Computed values

ZrRuCuAl [F-43m] was studied in DFT (PBEsol), where its unit cell volume equals 241.3 Å³ and its number of formula units Z equals 4.